{"formula": "C12H8F12I2N2", "sg": "P-1, #2", "xc": "r2SCAN+rVV10", "gap slope with pressure [meV/GPa]": 15.1, "calculated gap slope with log volume [eV]": -0.16, "calculated least direct gap slope with log volume [eV]": -0.38, "hydrostatic bulk modulus [GPa]": 10.8}
{"formula": "Ni8Si2P", "sg": "C2/m, #12", "xc": "r2SCAN", "nearest neighbours (Ni–P) [Å]": 2.16, "nearest neighbours (Ni–Si) [Å]": 2.24}
{"formula": "MgAu2Se4", "sg": "I41/a, #88", "xc": "WC", "formation energy [eV per atom]": -0.3}
{"formula": "MgHfF6", "sg": "Fm-3m, #225", "xc": "HSE06", "calculated least direct gap [eV]": 9.73}
{"formula": "K2MoF5", "sg": "C2/c, #15", "xc": "r2SCAN+U", "energy above hull [meV/atom]": 0.0, "density [g/cm³]": 3.18}
{"formula": "Y3CoAlS7", "sg": "P63", "xc": "HSE06", "remark": "doubtful: the k-points may have missed a band edge, or a crossing of bands", "calculated widest gap near the Fermi level [eV]": 1.144, "calculated gap between filled and empty levels [eV]": 1.144}
{"formula": "V2AlC", "sg": "R3m, #160", "xc": "r2SCAN", "mean interband ε2 from 800 to 2500 nm": 23}
{"formula": "AgFe2Br8", "sg": "C2/m, #12", "xc": "r2SCAN+U+rVV10 shifted to the HSE06 gap", "calculated onset above band gap [eV]": 0.14, "onset of direct absorption at 10 per μm [eV]": 1.01, "direct absorption at 589 nm [per μm]": 12, "efficiency of an ideal solar cell 0.5 μm thick by direct absorption [%]": 22.8}
{"formula": "Cs2BaPa2O7", "sg": "I4/mmm, #139", "xc": "r2SCAN", "calculated least direct gap [eV]": 3.40, "calculated band gap with spin-orbit coupling [eV]": 2.97}
{"formula": "RbCuZrTeSe2", "sg": "Cmcm", "xc": "r2SCAN+rVV10", "volume [Å³ per atom]": 28}
{"formula": "InTiTe2", "sg": "P-3m1, #164", "xc": "r2SCAN+rVV10", "bulk modulus [GPa]": 40}
{"formula": "PbSn4HgSe6", "sg": "P2/m, #10", "xc": "PET-OMat-S (machine-learned potential)", "remark": "without LO-TO splitting", "highest zone-center phonon [cm⁻¹]": 150}